Simulation summary

formula, space group, method, result
Ti3PdZn2, P4mm, DFT-r2SCAN, stiffness matrix element C11 176 GPa; stiffness matrix element C12 126 GPa; stiffness matrix element C13 115 GPa; stiffness matrix element C33 171 GPa; stiffness matrix element C44 98.6 GPa; stiffness matrix element C66 111 GPa
orthorhombic Cr4AsP3, Pmm2, DFT-r2SCAN, stiffness matrix element C44 122 GPa; stiffness matrix element C55 44.0 GPa; stiffness matrix element C66 123 GPa
trigonal MgMnTeO6, P-31c, r2SCAN+U, stiffness matrix element C11 323 GPa; stiffness matrix element C12 118 GPa; stiffness matrix element C13 63.9 GPa; stiffness matrix element C33 168 GPa; stiffness matrix element C44 59.0 GPa; stiffness matrix element C15 -7.6 GPa
monoclinic CrVO4 (chromium vanadium oxide), P21, r2SCAN+U, stiffness matrix element C44 98.2 GPa; stiffness matrix element C55 111 GPa; stiffness matrix element C66 133 GPa; stiffness matrix element C15 52.3 GPa; stiffness matrix element C25 -18.1 GPa; stiffness matrix element C35 47.1 GPa
monoclinic Sr5Si2N6, C2/m, DFT-r2SCAN, stiffness matrix element C46 -5.8 GPa
PrPdHg, P-62m, DFT-r2SCAN, stiffness matrix element C11 125 GPa; stiffness matrix element C12 72.4 GPa; stiffness matrix element C13 72.1 GPa; stiffness matrix element C33 105 GPa; stiffness matrix element C44 33.4 GPa
monoclinic Sr2Co2P2N, C2/m, DFT-r2SCAN, stiffness matrix element C46 6.2 GPa
BaCaPdSi3, Fmmm, DFT-r2SCAN, stiffness matrix element C44 19.0 GPa; stiffness matrix element C55 44.2 GPa; stiffness matrix element C66 32.2 GPa
Rb6Sn2S7, P212121, r2SCAN+rVV10, stiffness matrix element C11 33.1 GPa; stiffness matrix element C12 13.4 GPa; stiffness matrix element C13 9.3 GPa; stiffness matrix element C22 32.6 GPa; stiffness matrix element C23 13.8 GPa; stiffness matrix element C33 38.0 GPa
Y2MgS4, Cmc21, DFT-r2SCAN, stiffness matrix element C44 42.2 GPa; stiffness matrix element C55 23.5 GPa; stiffness matrix element C66 41.1 GPa
monoclinic Sc2NiGeSi, C2/m, DFT-r2SCAN, stiffness matrix element C11 203 GPa; stiffness matrix element C12 83.8 GPa; stiffness matrix element C13 72.5 GPa; stiffness matrix element C22 221 GPa; stiffness matrix element C23 64.3 GPa; stiffness matrix element C33 217 GPa
orthorhombic BaSrAuGeSi2, Fmmm, DFT-r2SCAN, stiffness matrix element C44 29.4 GPa; stiffness matrix element C55 54.4 GPa; stiffness matrix element C66 36.7 GPa
monoclinic intermetallic Ti3Ga7, C2/m, DFT-r2SCAN, stiffness matrix element C46 -1.5 GPa
orthorhombic BaCu2CoSe4 (barium copper cobalt selenide), Ama2, DFT-r2SCAN, stiffness matrix element C44 14.8 GPa; stiffness matrix element C55 11.4 GPa; stiffness matrix element C66 14.5 GPa
orthorhombic MnNiSi, -, DFT-r2SCAN, stiffness matrix element C44 113 GPa; stiffness matrix element C55 89.7 GPa; stiffness matrix element C66 122 GPa
cubic HfS2 (hafnium sulfide), Fd-3m, DFT-r2SCAN, stiffness matrix element C11 79.4 GPa; stiffness matrix element C12 32.2 GPa; stiffness matrix element C44 41.7 GPa
rhombohedral intermetallic BaRh2Cu, R-3m, DFT-r2SCAN, stiffness matrix element C11 207 GPa; stiffness matrix element C12 77.1 GPa; stiffness matrix element C13 23.4 GPa; stiffness matrix element C33 120 GPa; stiffness matrix element C44 10.0 GPa; stiffness matrix element C14 2.1 GPa
monoclinic Li3TaO4 (lithium tantalum oxide), P2/c, DFT-r2SCAN, stiffness matrix element C46 -29.3 GPa
monoclinic Ba3Sn4Ge2 (barium tin germanide), C2/m, DFT-r2SCAN, stiffness matrix element C44 43.0 GPa; stiffness matrix element C55 27.0 GPa; stiffness matrix element C66 17.0 GPa; stiffness matrix element C15 -17.7 GPa; stiffness matrix element C25 6.0 GPa; stiffness matrix element C35 1.8 GPa
orthorhombic intermetallic SrMg2Au, Cmcm, DFT-r2SCAN, stiffness matrix element C11 63.1 GPa; stiffness matrix element C12 28.0 GPa; stiffness matrix element C13 36.1 GPa; stiffness matrix element C22 50.1 GPa; stiffness matrix element C23 20.9 GPa; stiffness matrix element C33 70.5 GPa
Y6Ga2O, P21/c, DFT-r2SCAN, stiffness matrix element C44 55.0 GPa; stiffness matrix element C55 35.2 GPa; stiffness matrix element C66 37.0 GPa; stiffness matrix element C15 -1.7 GPa; stiffness matrix element C25 1.8 GPa; stiffness matrix element C35 2.6 GPa
Sr2PdCu, P21/m, DFT-r2SCAN, stiffness matrix element C11 50.2 GPa; stiffness matrix element C12 27.9 GPa; stiffness matrix element C13 19.7 GPa; stiffness matrix element C22 62.6 GPa; stiffness matrix element C23 26.7 GPa; stiffness matrix element C33 59.3 GPa
C9H7BrCuN3O2, P-1, r2SCAN+rVV10, stiffness matrix element C11 32.4 GPa; stiffness matrix element C12 18.0 GPa; stiffness matrix element C13 27.6 GPa; stiffness matrix element C22 24.5 GPa; stiffness matrix element C23 27.1 GPa; stiffness matrix element C33 59.8 GPa
cubic intermetallic ScCu4In, F-43m, DFT-r2SCAN, stiffness matrix element C11 204 GPa; stiffness matrix element C12 89.9 GPa; stiffness matrix element C44 76.1 GPa
monoclinic MgGa2TeO6, C2/c, DFT-r2SCAN, stiffness matrix element C44 70.1 GPa; stiffness matrix element C55 55.5 GPa; stiffness matrix element C66 43.0 GPa; stiffness matrix element C15 -2.1 GPa; stiffness matrix element C25 21.3 GPa; stiffness matrix element C35 15.2 GPa
triclinic C10H28Cl2N2O2S2, P-1, r2SCAN+rVV10, stiffness matrix element C24 0.7 GPa; stiffness matrix element C25 -1.6 GPa; stiffness matrix element C26 -0.8 GPa; stiffness matrix element C34 -1.4 GPa; stiffness matrix element C35 -4.1 GPa; stiffness matrix element C36 0.5 GPa
tetragonal Sr2Pt4Al3Ge (strontium platinum aluminum germanide), P-4m2, DFT-r2SCAN, stiffness matrix element C11 162 GPa; stiffness matrix element C12 62.9 GPa; stiffness matrix element C13 92.4 GPa; stiffness matrix element C33 149 GPa; stiffness matrix element C44 37.7 GPa; stiffness matrix element C66 4.0 GPa
trigonal intermetallic Ir2Ga3, P-3m1, DFT-r2SCAN, stiffness matrix element C11 268 GPa; stiffness matrix element C12 140 GPa; stiffness matrix element C13 140 GPa; stiffness matrix element C33 320 GPa; stiffness matrix element C44 45.8 GPa; stiffness matrix element C14 -13.8 GPa
orthorhombic intermetallic CaMg5Cu2, Immm, DFT-r2SCAN, stiffness matrix element C11 50.6 GPa; stiffness matrix element C12 34.1 GPa; stiffness matrix element C13 39.9 GPa; stiffness matrix element C22 84.9 GPa; stiffness matrix element C23 24.4 GPa; stiffness matrix element C33 64.1 GPa
tetragonal intermetallic ScHfRuCu, P4mm, DFT-r2SCAN, stiffness matrix element C11 251 GPa; stiffness matrix element C12 95.2 GPa; stiffness matrix element C13 90.3 GPa; stiffness matrix element C33 194 GPa; stiffness matrix element C44 59.4 GPa; stiffness matrix element C66 64.2 GPa
YVGe3, P63/mmc, DFT-r2SCAN, stiffness matrix element C11 180 GPa; stiffness matrix element C12 86.3 GPa; stiffness matrix element C13 50.4 GPa; stiffness matrix element C33 152 GPa; stiffness matrix element C44 64.4 GPa
trigonal intermetallic ScPt2ZnGa2, P-3m1, DFT-r2SCAN, stiffness matrix element C11 240 GPa; stiffness matrix element C12 166 GPa; stiffness matrix element C13 88.4 GPa; stiffness matrix element C33 138 GPa; stiffness matrix element C44 18.6 GPa; stiffness matrix element C14 11.0 GPa